Calculated properties

| formula | space group | theory | result |
|---|---|---|---|
| InGa2Sb3 | Cc | r2SCAN+rVV10 | energy above hull 7 meV/atom; cohesive energy 3.05 eV/atom; density 5.65 g/cm³; formation energy with spin-orbit coupling -0.198 eV/atom |
| cubic AcCrO$_{3}$ | Pm$\bar{3}$m | r2SCAN+U | energy above hull 0.0 meV/atom; density 8.88 g/cm³; formation energy with spin-orbit coupling -3.190 eV/atom |
| rhombohedral GaNb$_{3}$(PO$_{4}$)$_{6}$ | R3 | DFT-r2SCAN | energy above hull 0.0 meV/atom; cohesive energy 5.81 eV/atom; density 3.21 g/cm³ |
| monoclinic KBaB$_{5}$O$_{9}$ | P2$_{1}$/c | DFT-r2SCAN | energy above hull 0.0 meV/atom; cohesive energy 6.45 eV/atom; density 3.09 g/cm³ |
| cubic ordered Sn$_{0.5}$Ge$_{0.5}$F$_{3}$ | Fm$\bar{3}$m | DFT-r2SCAN | energy above hull 51 meV/atom; cohesive energy 4.08 eV/atom; density 3.45 g/cm³; formation energy with spin-orbit coupling -2.527 eV/atom |
| monoclinic YbP$_{2}$O$_{6}$ | Cc | DFT-r2SCAN | energy above hull 87 meV/atom; cohesive energy 5.54 eV/atom; density 4.60 g/cm³; formation energy with spin-orbit coupling -2.652 eV/atom |
| tetragonal MgFeCrO$_{4}$ | P4$_{1}$22 | r2SCAN+U | energy above hull 18 meV/atom; density 4.39 g/cm³ |
| tetragonal SrAlAmO$_{4}$ | I4mm | DFT-r2SCAN | energy above hull 18 meV/atom; cohesive energy 5.95 eV/atom; density 8.16 g/cm³ |
| monoclinic Na$_{6}$ZnSi$_{2}$ | C2/m | DFT-r2SCAN | energy above hull 15 meV/atom; cohesive energy 1.96 eV/atom; density 1.97 g/cm³ |
| orthorhombic NaCaVO$_{4}$ | Cmcm | DFT-r2SCAN | energy above hull 92 meV/atom; cohesive energy 5.51 eV/atom; density 3.05 g/cm³ |
| triclinic C$_{4}$H$_{16}$B$_{5}$NO$_{11}$ | P1 | r2SCAN+rVV10 | energy above hull 43 meV/atom; cohesive energy 4.93 eV/atom; density 1.53 g/cm³ |
| Sr8Fe2Ru2O13 | C2/m | r2SCAN+U | energy above hull 73 meV/atom; density 5.51 g/cm³ |